Computed values

1. thortveitite-type cobalt pyroarsenate: r²SCAN+U density 4.80 g/cm³
2. tetragonal mercury(II) molybdate (space group I4̄): r2SCAN meta-GGA density 5.23 g/cm³, energy above competing phases 146 meV/atom, cohesive energy 4.34 eV/atom
3. Na2PdSe2 (space group Cmc21): r2SCAN meta-GGA density 4.58 g/cm³, energy above competing phases -38 meV/atom, cohesive energy 3.21 eV/atom
4. tetragonal ScNi₂B₂ (space group I4/mmm): r²SCAN+rVV10 density 6.08 g/cm³, energy above competing phases 17 meV/atom, cohesive energy 5.95 eV/atom, states at Fermi level 0.62 per eV per atom
5. orthorhombic Ba₄P₂O (space group Cmce): r²SCAN+rVV10 density 4.74 g/cm³, energy above competing phases -14 meV/atom, cohesive energy 4.41 eV/atom
6. tetragonal Gd₂Mg₇Ru (space group P4/mmm): r2SCAN meta-GGA density 4.19 g/cm³, energy above competing phases 23 meV/atom, cohesive energy 2.73 eV/atom, states at Fermi level 0.32 per eV per atom
7. monoclinic Lu₂SnTe₄ (space group C2/c): r²SCAN+rVV10 density 6.98 g/cm³, energy above competing phases 32 meV/atom, cohesive energy 4.39 eV/atom
8. Ba4GeAs4 (space group P-43n): r²SCAN+rVV10 density 5.09 g/cm³, energy above competing phases -13 meV/atom, cohesive energy 4.01 eV/atom [measured: density = 5.04 g/cm³ (single crystal, measured density)]